Crystal; Symmetry; Functional; Conventional cell volume [Å³]; Number of formula units Z; Volume per atom [Å³]
triclinic CdO7SSe; P-1, No. 2; DFT-r2SCAN; 336.0; 2; 16.80